r2SCAN+rVV10 gives Pm1 S6 Sb2 Tl3 (space group C2/m) an electron effective mass along [10−1] of 0.13 m_0, a m_e* at 7° from [101] of 0.34 m_0 and a m_e* along b of 0.37 m_0.